Crystal, Space group, Theory, Result
TaWCoRu5, Immm, r2SCAN meta-GGA, volume of the conventional unit cell (Z = 2) 222.0 Å³
orthorhombic La2N3H3, "Pnma, orthorhombic", r2SCAN meta-GGA, unit cell volume 383.7 Å³; number of formula units Z 4; volume per atom 11.99 Å³
tetragonal Ba2PbPdO4, "I4/mmm, tetragonal", WC, conventional cell volume 276.5 Å³; number of atoms in the cell 16
cubic Ca3PBr3, "Pm-3m, cubic", r2SCAN meta-GGA, unit cell volume 202.5 Å³; number of atoms in the cell 7